Formula & Space group & Case & Method & Result & measured \\
\hline
rock-salt InSe & Fm-3m & +0.75% biaxial strain in the (001) plane & PBEsol+SOC & lowest optical-branch frequency at the BZ center (negative for an imaginary mode) 89.46 1/cm & - \\
AlBN₂ & Pm & +2% uniaxial deformation along [100], cell otherwise fixed & LDA & lowest optical-branch frequency at the BZ center (negative for an imaginary mode) 290.0 1/cm & - \\
RhGaS & Pmn21 & -1% uniaxial strain along [010] & PET-MAD-S 1.6 (machine-learned potential) & lowest optical-branch frequency at the BZ center (negative for an imaginary mode) 89.26 1/cm & - \\
Ta₃Nb₃Pt₂ & R32 & - & SevenNet-0 (machine-learned potential) & lowest optical-branch frequency at the BZ center (negative for an imaginary mode) 68.25 1/cm & - \\
Ca₂BiNbO₆ & C2/m & - & MACE-MPA-0 (machine-learned potential) & lowest optical-branch frequency at the BZ center (negative for an imaginary mode) -111.2 1/cm & - \\
cubic calcium metasilicate perovskite & - & -1% [001] uniaxial strain & LDA & lowest optical-branch frequency at the BZ center (negative for an imaginary mode) 225.8 1/cm; direction-averaged optical dielectric constant 3.819; n_∞ (orientational average) 1.954; extraordinary minus ordinary refractive index -0.005 & unstrained CaSiO3 (wollastonite, P-1): refractive index = 1.626 (single crystal, at 589 nm, mean of principal indices); unstrained CaSiO3 (wollastonite, triclinic, P-1): size of the birefringence = 0.014 (at 589 nm, natural mineral) \\
Cu₂In & C2/c & biaxially strained by +2.4% in the (010) plane & r²SCAN & lowest optical-branch frequency at the BZ center (negative for an imaginary mode) 36.04 1/cm & - \\
Pb₃CdS₄ & C2/m & - & PET-OMAD-S (machine-learned potential) & lowest optical-branch frequency at the BZ center (negative for an imaginary mode) 46.47 1/cm & - \\
ZnAsS₃ & C2/m & constrained to the ZnPS₃ lattice & r²SCAN+D3(BJ) & lowest optical-branch frequency at the BZ center (negative for an imaginary mode) 58.31 1/cm & - \\
LaAgSi & I4₁md & +2.4% (001) biaxial strain, out-of-plane dimension fixed & HSE & lowest optical-branch frequency at the BZ center (negative for an imaginary mode) 52.98 1/cm & - \\
Bi₂S₂Te & I4/mmm & - & SevenNet-0 (machine-learned potential) & lowest optical-branch frequency at the BZ center (negative for an imaginary mode) -29.29 1/cm & - \\
InAl₄P₃As₂ & R3m & under 1.5 GPa & GGA-PBEsol & lowest optical-branch frequency at the BZ center (negative for an imaginary mode) 45.67 1/cm & - \\